Computed values

With r2SCAN, we obtain for magnesium hexafluorozirconate (MgZrF₆) (Fm-3m, no. 225) a cell volume of 505.9 Å³ and a number of formula units Z of 4.

With r2SCAN+rVV10, we obtain for Au₂Se (P4/nmm, no. 129) a unit-cell volume (Z = 2) of 143.9 Å³.

Calculations on TlY₂Zn₂ (P4/mbm, no. 127) with HSE06 yield a cell volume V (10 atoms) of 232.4 Å³ and a volume per atom of 23.24 Å³.

Calculations on Bi₃Se₄ (R-3m, no. 166) with PBE+D3(BJ) yield a cell volume V (hexagonal axes) of 595.2 Å³ and a number of atoms in the cell of 21.

Calculations on Sm3CdN (Pm-3m) with HSE06 yield a cell volume (Z = 1) of 121.2 Å³ and a volume per atom of 24.25 Å³.

With PBEsol, we obtain for PbSSeZn (R3m, no. 160) a conventional cell volume (hexagonal axes) of 331.8 Å³, a number of atoms in the cell of 12 and a volume per atom of 27.65 Å³.

With PET-OMat-S (machine-learned potential), we obtain for PdNi2CoIn2 (Cmmm) a cell volume of 209.6 Å³, a number of atoms in the cell of 12 and a volume per atom of 17.46 Å³.

Calculations on ilmenite-type zinc metastannate with HSE06 yield a unit cell volume (hexagonal axes) of 344.2 Å³, a number of formula units Z of 6 and a volume per atom of 11.47 Å³.

With PBEsol, we obtain for A15 GeMo₃ a conventional cell volume of 118.2 Å³ and a number of atoms in the cell of 8.

Calculations on Cd2PtAg (Pmmm) with MS-PBEl yield a unit cell volume of 70.84 Å³ and a number of atoms in the cell of 4.

With PET-MAD-S 1.6 (machine-learned potential), we obtain for MnP-type PdGe (Pnma) a volume of the unit cell of 129.7 Å³ and a number of formula units Z of 4.

Calculations on Zr2Ge2PBr (P4mm) with PBE yield a cell volume V of 114.7 Å³, a number of atoms in the cell of 6 and a volume per atom of 19.12 Å³.

Calculations on Hg₃Sb₂ (Pn-3m, no. 224) with PBEsol yield a unit cell volume of 308.4 Å³ and a number of atoms in the cell of 10.

With GFN1-xTB (tight binding), we obtain for C₃N₂Ti₆ (C2/m, no. 12) a unit-cell volume (Z = 2) of 228.7 Å³.

With vdW-DF3-opt2, we obtain for indium(III) chloride (InCl₃) (C2/m, no. 12) a unit cell volume (16 atoms) of 420.5 Å³.

Calculations on KNaO (Cmmm, no. 65) with SevenNet-0+D3(BJ) (machine-learned potential) yield a unit cell volume (12 atoms) of 241.7 Å³.